DFT results

Ge₇C [Cm]; SevenNet-0 (machine-learned potential) (remark: doubtful: it relaxed to a cell whose proportions differ from the given one's by over 8%); bulk modulus K: 54 GPa
RuRh [P3̄m1]; DFT-r2SCAN; ΔHf: -0.01 eV per atom
double perovskite tricalcium tungstate, F incorporated on the O sublattice (F_O), 4e site at (0.26, 0.73, 0.43), most favorable growth conditions for the defect; r2SCAN with HSE06 band edges (remark: further charges may be stable); formation energy ΔEf with the Fermi level at the center of the bandgap: -0.69 eV
cubic perovskite barium bismuth oxide; DFT-r2SCAN; 633 nm reflectivity contrast between light polarizations: 0 points; CIELAB a* − b*: 21
C₄H₄N₂S₂ [P2₁/c]; r2SCAN+rVV10 shifted to the HSE06 gap; direct-transition absorption onset at α = 1 × 10⁴ cm⁻¹: 3.37 eV; calculated absorption onset energy minus bandgap: 0.09 eV; direct-transition absorption onset at α = 10 × 10⁴ cm⁻¹: 3.62 eV; α_dir(589 nm): 0.00 per μm; ideal solar conversion efficiency of a 0.5 micron thick PV cell without phonon-assisted absorption: 1.8 %
KLa₂OsO₆ [P2₁/c]; DFT-HSE06; calculated Eg^dir: 2.80 eV
C₆H₆CdN₄O₄ [P1̄]; r2SCAN+rVV10; number of electrons in occupied 4d states per Cd atom: 9.9; centre of gravity of the occupied Cd 4d states with respect to the top of the valence band: -6.37 eV; number of electrons in occupied 2p states per C atom: 2.7; centre of gravity of the occupied C 2p states with respect to the top of the valence band: -5.45 eV; number of electrons in occupied 2p states per O atom: 4.8; centre of gravity of the occupied O 2p states with respect to the top of the valence band: -3.49 eV
La₂HfN₂S₂ [I4/mmm], hole carriers; HSE06 + spin-orbit coupling; thermoelectric power (TEP) at 600 K with doping of 1e+18 per cubic centimetre: 531 uV/K; thermoelectric power (TEP) at 600 K with doping of 1e+19 per cubic centimetre: 334 uV/K; thermoelectric power (TEP) at 600 K with doping of 1e+20 per cubic centimetre: 149 uV/K; thermoelectric power (TEP) at 600 K with doping of 1e+21 per cubic centimetre: 53 uV/K